Calculated properties

| Formula | Space group | Theory | HSE06 band gap reduction on ferromagnetic spin alignment [eV] | HSE06 electronic gap with all magnetic moments aligned parallel [eV] |
|---|---|---|---|---|
| RbMnF<sub>5</sub> | P4/m, #83 | HSE06 | 0.90 | 2.98 |